First-principles data

| crystal | symmetry | case | functional | remark | result |
|---|---|---|---|---|---|
| hexagonal NbSe2(0001) covered by AuCu3-type TmIn3(111) | - | - | r2SCAN+rVV10 | - | work of separation 1.04 J/m²; shortest distance across 2.84 Å; contact potential -1.64 eV |
| rhombohedral BiLiGe3Te5 | No. 160 | - | r2SCAN+rVV10 | - | computed band gap 0.92 eV |
| cubic Sn2Ag3Ge3P6 | No. 217 | at a temperature of 600 K | r2SCAN | - | lattice thermal conductivity 0.62 W/(m K); isotopically pure lattice thermal conductivity 0.64 W/(m K); lattice thermal conductivity in 100 nm grains 0.56 W/(m K); lattice thermal diffusivity 0.32 mm²/s; isochoric heat capacity 1.93 MJ/(m³ K); heat capacity weighted anharmonic linewidth percent of frequency 6.5 |
| tetragonal CuCaO2 | No. 123 | (100) biaxial strain, ε = +1% | PBEsol | - | lowest optical phonon at the zone centre (negative if imaginary) 100.2 cm⁻¹ |
| Nd3AlC | Pm-3m | - | r2SCAN | - | volume 26.6 Å³ per atom |
| BaCa2Te3 | P-3m1 | - | r2SCAN+rVV10 | - | energy above hull 25 meV/atom; cohesive energy 4.33 eV/atom; density 4.69 g/cm³; formation energy with spin-orbit coupling -1.956 eV/atom |
| orthorhombic AlNbHf2 | No. 63 | - | r2SCAN | - | volume 19.3 Å³ per atom |
| 4H-SiC | - | F–F complex (F_i–F_C) | r2SCAN | - | transition level above valence band (+2/+1) 1.82 eV; transition level above valence band (+1/0) 2.25 eV |
| trigonal PbNa2F6 | No. 162 | - | r2SCAN | - | formation energy -2.57 eV per atom |
| cubic InIrOsTi | No. 216 | - | PBEsol+DMFT | - | largest lasting moment of a d shell in the paramagnet 0.057 μB; largest instantaneous moment of a d shell 1.496 μB; mass enhancement of the quasiparticles 1.037 |
| CuGe | P63/mmc | - | PBEsol | - | density of states within about 0.4 eV of the Fermi level 0.325 states/eV per atom |
| tetragonal VIn2F4 | No. 139 | - | r2SCAN+U | - | electron density of states mass 1.1 m_e; effective density of conduction states at 300 K 3.1e+19 per cm³; distance to the next conduction band of its spin 0.04 eV; hole density of states mass 35 m_e; effective density of valence states at 300 K 5.2e+21 per cm³; distance to the next valence band of its spin 0.00 eV |
| non-crystalline Nb20.6Ta8O71.4 | - | - | r2SCAN+rVV10 | a learned potential made the glass; the cells have voids | mean Born charge (Nb) 6.16 e; mean Born charge (O) -2.49 e; mean Born charge (Ta) 6.53 e |
| Ca2Sb2S5 | P21/c | (10-1) surface, ending in Sb2S over S | r2SCAN+rVV10 | - | filled surface states above valence top 0.45 eV; empty surface states below conduction bottom 0.53 eV; tensile surface stress averaged over directions 0.5 N/m |
| orthorhombic Ni3Fe | No. 65 | - | r2SCAN | - | mean Bader basin volume (Fe) 10.3 Å³; mean Bader basin volume (Ni) 11.0 Å³ |
| TaIr2Cu | I4/mmm | - | r2SCAN | - | mean Bader charge (Ta) 1.70 e; mean Bader charge (Ir) -0.92 e; mean Bader charge (Cu) 0.14 e |
| rhombohedral AgCuS2O8 | No. 148 | - | r2SCAN+U | - | Curie temperature 40 K; mean field temperature 82 K; Curie Weiss temperature 82 K; magnon bandwidth 32 meV |
| tetragonal Ni2NbZrSi4 | No. 99 | - | MS-PBEl | - | computed band gap 0.00 eV |
| triclinic MnNa2RbCl6 | No. 1 | - | r2SCAN+U+rVV10 | - | electron mass (at 2° from a) 5.4 m_e; electron mass (at 19° from [01−1]) 27 m_e; electron mass (at 19° from the normal to the ab plane) 42 m_e |
| cubic TiN(100)/monoclinic As2Te3(001) | - | - | r2SCAN+rVV10 with HSE06 band edges | this method failed a lab check: a barrier's change between two metals on one substrate | electron barrier 0.412 eV; hole barrier 0.253 eV |
| orthorhombic ZnNiMg | No. 74 | - | HSE06 | - | computed band gap 0.00 eV |
| rhombohedral YSbI6 | No. 146 | - | the study of doping limits (r2SCAN+rVV10, against HSE06's band edges) | - | p-type doping limit above the valence-band top 0.12 eV; n-type doping limit below the conduction-band bottom 1.23 eV |
| rhombohedral TiS2 | No. 166 | neutral Ti vacancy (V_Ti), titanium chemical potential at its upper limit | r2SCAN+rVV10 | - | formation energy 6.40 eV |
| tetragonal SnRh5Sc2Si2 | No. 127 | - | r2SCAN | - | field gradient Vzz (Si) -2.29 ×10²¹ V/m²; field gradient's asymmetry (Si) 0.23 |